Computed values

DFT-PBEsol run on orthorhombic AuBa2Se (Pmmn, No. 59) finished: conventional cell volume = 281.0 Å³, number of formula units Z = 2, volume per atom = 35.13 Å³
optB88-vdW run on monoclinic S6SnTaZr (Cm, No. 8) finished: conventional cell volume = 404.1 Å³, number of atoms in the cell = 18, volume per atom = 22.45 Å³
DFT-r2SCAN run on tetragonal Al5Ca3Sc4 (P4/mmm, No. 123) finished: conventional cell volume = 281.9 Å³, number of formula units Z = 1
rev-vdW-DF2 run on trigonal Bi2GeSb2Te7 (P-3m1, No. 164) finished: conventional cell volume (Z = 1) = 390.7 Å³